Simulation summary

crystal	functional	remark	static permittivity of the film's bulk crystal along the normal	electronic permittivity of the film's bulk crystal along the normal
tetragonal HfO2(101)/hexagonal Co(0001) junction	r²SCAN+rVV10	this method missed its lab check	66.3	4.78
tetragonal MgF2(100)/hexagonal WN(10-10) junction, which rearranged	r²SCAN+rVV10	this method missed its lab check	5.29	1.96